Formula	Space group	Functional	Remark	Result
WNb	Cmmm	PET-MAD-S 1.6 (machine-learned potential)	-	conventional cell volume 67.69 Å³; number of formula units Z 2; volume per atom 16.92 Å³
rhombohedral InGa2AlP4	R3m, rhombohedral	PBEsol	-	cell volume V (hexagonal axes) 515.1 Å³; number of formula units Z 3; volume per atom 21.46 Å³
monoclinic BaInSb	Cm, monoclinic	r2SCAN+rVV10	-	conventional cell volume (12 atoms) 418.1 Å³
monoclinic ZrSnSe4	P2/m, monoclinic	r2SCAN+rVV10	-	volume of the conventional unit cell (6 atoms) 156.8 Å³
zincblende gallium(III) phosphide	F-43m, cubic	PBEsol	-	cell volume V 164.9 Å³; number of atoms in the cell 8
rocksalt hafnium mononitride	Fm-3m, cubic	PBEsol	-	unit-cell volume 91.55 Å³; number of formula units Z 4
rhombohedral Ba2CuO2Br	R-3m, rhombohedral	r2SCAN+rVV10	-	unit cell volume (hexagonal axes) 462.1 Å³; number of atoms in the cell 18
rhombohedral B2NP	R3m, rhombohedral	PET-MAD-S 1.6 (machine-learned potential)	-	unit cell volume (hexagonal axes) 210.1 Å³; number of atoms in the cell 24
tetragonal NbMo5Pt2	P-4m2, tetragonal	BEEF-vdW	-	unit-cell volume 128.8 Å³; number of formula units Z 1
tetragonal CsPdC2N2Br	I4/mmm, tetragonal	r2SCAN	-	unit cell volume 699.2 Å³; number of atoms in the cell 28
tetragonal Ni2PdAl2	I4/mmm, tetragonal	r2SCAN	-	unit cell volume 124.1 Å³; number of atoms in the cell 10; volume per atom 12.41 Å³
Rb3AuC4N4	R3c	HSE06	doubtful: the cell isn't fully relaxed	volume of the conventional unit cell (hexagonal axes) 1685 Å³; number of formula units Z 6
rhombohedral AuGeP	R3m, rhombohedral	r2SCAN+rVV10	-	unit-cell volume (hexagonal axes, Z = 3) 193.0 Å³
orthorhombic perovskite scandium chromite	-	r2SCAN	-	unit cell volume 198.6 Å³; number of atoms in the cell 20; volume per atom 9.930 Å³
tetragonal Li2SrGeS4	I-42m, tetragonal	r2SCAN+rVV10	-	unit cell volume (16 atoms) 331.5 Å³
CaZnOTe	P63mc	r2SCAN	-	volume of the unit cell (Z = 2) 171.2 Å³; volume per atom 21.40 Å³
BaSrCdAsP	Cmc21	r2SCAN+rVV10	-	unit cell volume 584.6 Å³; number of atoms in the cell 20
SrAs2O6	P-31m	RPBE	-	unit cell volume 122.2 Å³; number of formula units Z 1; volume per atom 13.57 Å³
orthorhombic Li7N2Cl	Imm2, orthorhombic	r2SCANh	-	unit cell volume (Z = 2) 201.4 Å³
tetragonal CsLu2CAs	P4mm, tetragonal	PBEsol	-	conventional cell volume 158.3 Å³; number of atoms in the cell 5; volume per atom 31.66 Å³
tetragonal Pd3AgGa2	P4/mmm, tetragonal	r2SCAN	-	unit cell volume 90.00 Å³; number of formula units Z 1; volume per atom 15.00 Å³
monoclinic Li4(OH)3Cl	P2_1/m, monoclinic	r2SCAN	-	unit-cell volume (Z = 2) 242.0 Å³
monoclinic Li2Ta3N5	C2/m, monoclinic	PBEsol	-	unit cell volume 391.2 Å³; number of atoms in the cell 40
beta-GaSe	P63/mmc	MACE-MPA-0+D3(BJ) (machine-learned potential)	-	unit cell volume (8 atoms) 198.7 Å³; volume per atom 24.83 Å³
CdZn5Te6	C222	LDA	-	cell volume 601.7 Å³; number of formula units Z 2
orthorhombic Sc5Si2Te2	Cmce, orthorhombic	PBEsol	-	unit-cell volume (36 atoms) 740.9 Å³
tetragonal CuAgAl2	P4/mmm, tetragonal	r2SCAN	-	unit-cell volume (Z = 1) 59.20 Å³
wurtzite zinc(II) selenide	-	LDA	-	conventional cell volume (Z = 2) 86.24 Å³; volume per atom 21.56 Å³
rhombohedral Sc3Pd4Cd	R-3m, rhombohedral	r2SCAN	-	unit cell volume (hexagonal axes, Z = 3) 421.0 Å³; volume per atom 17.54 Å³
tetragonal Sr2ScAg3	P4/mmm, tetragonal	PBEsol	-	unit-cell volume (Z = 1) 148.8 Å³
WMoSi4	Cmme	PET-MAD-S 1.6 (machine-learned potential)	-	unit cell volume 319.3 Å³; number of formula units Z 4
monoclinic Zn2PbAs	Pm, monoclinic	PBE	-	volume of the unit cell 88.13 Å³; number of formula units Z 1